[PET-MAD-S 1.6 (machine-learned potential)] BiCuAg (space group I4/mmm, no. 139), -2.4% uniaxial strain along [100]: atomic volume = 20 Å³/atom
[DFT (PBEsol)] weberite Sr2Sb2O7, -2.4% biaxial strain in the (001) plane: atomic volume = 13 Å³/atom